According to r2SCAN, Ag5AuF8 (I-4) has a vibrational entropy (50 K) of 101 J/(mol K), a vibrational entropy (100 K) of 224 J/(mol K), a vibrational entropy (200 K) of 405 J/(mol K), a vibrational entropy (298 K) of 529 J/(mol K), a vibrational entropy (600 K) of 762 J/(mol K) and a vibrational entropy (1000 K) of 938 J/(mol K).
At the r2SCAN level, BaSr2TiO5 (Immm) shows a vibrational entropy (50 K) of 18.0 J/(mol K), a vibrational entropy (100 K) of 63.0 J/(mol K), a vibrational entropy (200 K) of 151.2 J/(mol K), a vibrational entropy (298 K) of 221.4 J/(mol K), a vibrational entropy (600 K) of 364.5 J/(mol K) and a vibrational entropy (1000 K) of 475.2 J/(mol K).
At the r2SCAN+U level, Ba2Mn2O5 (Pbam) shows a vibrational entropy (50 K) of 12.6 J/(mol K), a vibrational entropy (100 K) of 51.3 J/(mol K), a vibrational entropy (200 K) of 135.9 J/(mol K), a vibrational entropy (298 K) of 204.3 J/(mol K), a vibrational entropy (600 K) of 345.6 J/(mol K) and a vibrational entropy (1000 K) of 457.2 J/(mol K).
According to r2SCAN, Y2Ru2Al (Immm) has a vibrational entropy (50 K) of 22.0 J/(mol K), a vibrational entropy (100 K) of 67.5 J/(mol K), a vibrational entropy (200 K) of 137.0 J/(mol K), a vibrational entropy (298 K) of 183.5 J/(mol K), a vibrational entropy (600 K) of 268.0 J/(mol K) and a vibrational entropy (1000 K) of 331.5 J/(mol K).
At the r2SCAN level, CaGe(SO4)3 (R3c) shows a vibrational entropy (50 K) of 20 J/(mol K), a vibrational entropy (100 K) of 73 J/(mol K), a vibrational entropy (200 K) of 182 J/(mol K), a vibrational entropy (298 K) of 277 J/(mol K), a vibrational entropy (600 K) of 498 J/(mol K) and a vibrational entropy (1000 K) of 694 J/(mol K).
At the r2SCAN+rVV10 level, Cs3TaSe4 (Pnma) shows a vibrational entropy (50 K) of 100.8 J/(mol K), a vibrational entropy (100 K) of 199.2 J/(mol K), a vibrational entropy (200 K) of 321.6 J/(mol K), a vibrational entropy (298 K) of 396.8 J/(mol K), a vibrational entropy (600 K) of 534.4 J/(mol K) and a vibrational entropy (1000 K) of 636.0 J/(mol K).
According to r2SCAN+U, MgMnSiO4 (Pnma) has a vibrational entropy (50 K) of 3.5 J/(mol K), a vibrational entropy (100 K) of 21.0 J/(mol K), a vibrational entropy (200 K) of 67.2 J/(mol K), a vibrational entropy (298 K) of 109.9 J/(mol K), a vibrational entropy (600 K) of 208.6 J/(mol K) and a vibrational entropy (1000 K) of 291.9 J/(mol K).
At the r2SCAN level, CuRhSnSe4 (Imma) shows a vibrational entropy (50 K) of 25.2 J/(mol K), a vibrational entropy (100 K) of 82.6 J/(mol K), a vibrational entropy (200 K) of 177.8 J/(mol K), a vibrational entropy (298 K) of 242.2 J/(mol K), a vibrational entropy (600 K) of 360.5 J/(mol K) and a vibrational entropy (1000 K) of 449.4 J/(mol K).
According to r2SCAN+rVV10, Mg2Ga2Te5 (P-3m1) has a vibrational entropy (50 K) of 63.9 J/(mol K), a vibrational entropy (100 K) of 153.9 J/(mol K), a vibrational entropy (200 K) of 283.5 J/(mol K), a vibrational entropy (298 K) of 367.2 J/(mol K), a vibrational entropy (600 K) of 521.1 J/(mol K) and a vibrational entropy (1000 K) of 634.5 J/(mol K).
At the r2SCAN level, KTb2CuS4 (Cmcm) shows a vibrational entropy (50 K) of 29.6 J/(mol K), a vibrational entropy (100 K) of 92.0 J/(mol K), a vibrational entropy (200 K) of 196.0 J/(mol K), a vibrational entropy (298 K) of 268.0 J/(mol K), a vibrational entropy (600 K) of 401.6 J/(mol K) and a vibrational entropy (1000 K) of 502.4 J/(mol K).
At the r2SCAN+U level, YNi2SbO6 (R3) shows a vibrational entropy (50 K) of 8 J/(mol K), a vibrational entropy (100 K) of 39 J/(mol K), a vibrational entropy (200 K) of 115 J/(mol K), a vibrational entropy (298 K) of 184 J/(mol K), a vibrational entropy (600 K) of 335 J/(mol K) and a vibrational entropy (1000 K) of 456 J/(mol K).
At the r2SCAN level, P2Te2O9 (Cc) shows a vibrational entropy (50 K) of 21 J/(mol K), a vibrational entropy (100 K) of 66 J/(mol K), a vibrational entropy (200 K) of 159 J/(mol K), a vibrational entropy (298 K) of 237 J/(mol K), a vibrational entropy (600 K) of 415 J/(mol K) and a vibrational entropy (1000 K) of 566 J/(mol K). In experiments on it, the standard entropy is 249.1 J/(mol K) (298 K).
At the r2SCAN level, Sr3GdRhO6 (R-3c) shows a vibrational entropy (50 K) of 16 J/(mol K), a vibrational entropy (100 K) of 68 J/(mol K), a vibrational entropy (200 K) of 174 J/(mol K), a vibrational entropy (298 K) of 258 J/(mol K), a vibrational entropy (600 K) of 432 J/(mol K) and a vibrational entropy (1000 K) of 569 J/(mol K).
At the r2SCAN+rVV10 level, Y3In3HfSe8 (R-3m) shows a vibrational entropy (50 K) of 111 J/(mol K), a vibrational entropy (100 K) of 274 J/(mol K), a vibrational entropy (200 K) of 499 J/(mol K), a vibrational entropy (298 K) of 642 J/(mol K), a vibrational entropy (600 K) of 898 J/(mol K) and a vibrational entropy (1000 K) of 1089 J/(mol K).
According to r2SCAN, Zn2MoO4(SeO3) (P21) has a vibrational entropy (50 K) of 28 J/(mol K), a vibrational entropy (100 K) of 80 J/(mol K), a vibrational entropy (200 K) of 177 J/(mol K), a vibrational entropy (298 K) of 253 J/(mol K), a vibrational entropy (600 K) of 416 J/(mol K) and a vibrational entropy (1000 K) of 548 J/(mol K).
According to r2SCAN, Zn2Al2S5 (P21) has a vibrational entropy (50 K) of 19.8 J/(mol K), a vibrational entropy (100 K) of 68.4 J/(mol K), a vibrational entropy (200 K) of 161.1 J/(mol K), a vibrational entropy (298 K) of 233.1 J/(mol K), a vibrational entropy (600 K) of 378.0 J/(mol K) and a vibrational entropy (1000 K) of 490.5 J/(mol K).